Computed values

Formula  Space group  Case  Theory  Remark  Result
orthorhombic cobalt monosilicide (CoSi)  Immm  -  r2SCAN  -  lowest optical phonon at the zone centre (negative if imaginary) 185.3 cm⁻¹
cubic Sc12Co6Sb  Im-3  -  r²SCAN with spin–orbit coupling  -  orbital moments (spins along a, Sc) -0.002 μB; orbital moments (spins along a, Co) 0.026 μB
tetragonal SrNi4Au8  I4/mmm  -  r2SCAN  -  electrons per atom (filled shells, Ni 3d) 8.9; band centre from the Fermi level (filled shells, Ni 3d) -1.58 eV; electrons per atom (filled shells, Au 5d) 9.8; band centre from the Fermi level (filled shells, Au 5d) -4.48 eV
Rb4LiPa3Te8  R-3m  -  r²SCAN+rVV10  -  sizes of spin moments (with spin-orbit coupling, Pa) 1.12 μB; net spin moment (with spin-orbit coupling) 3.75 μB per formula unit
trigonal Mg2In2Te5  P-3m1  -  HSE06  -  calculated layer band gap 1.40 eV
amorphous Si0.8Al0.2O1.63N0.18 on GaN  -  -  r²SCAN with hybrid band edges  a learned potential made the glass  hole barrier 1.082 eV
orthorhombic YLu2TaO7  Cmcm  +2.25% biaxial strain in the (001) plane, other dimensions held  r2SCAN  -  hole mass (harmonic mean over directions) 1.564 m_e; energy relative to the unstrained cell 14.25 meV/atom; mean in-plane stress, positive in tension 8.127 GPa
cubic ordered Mg0.5Zn0.5Au  Fm-3m  -  r2SCAN  -  states at the Fermi level per eV per atom of its element (Au 5d) 0.047; states at the Fermi level per eV per atom of its element (Zn 3d) 0.004
B1 potassium bromide  -  -  r²SCAN+rVV10 shifted to the HSE06 gap  -  onset of direct absorption at 10 per μm 6.42 eV; direct absorption at 589 nm 0.00 per μm; efficiency of an ideal solar cell 0.5 μm thick by direct absorption 0.0 %
Ti4CuBi2  I4/mcm  (101) surface, 10.9 Å film  r2SCAN  -  density of states within about 0.2 eV of the Fermi level 1.195 states/eV per atom
Ni5InP  P4/mmm  -  vdW-DF2  -  formation energy -0.20 eV per atom
tetragonal Sr4Ti3O10  I4/mmm  -  r2SCAN  -  net magnetic moment 0.00 μB per atom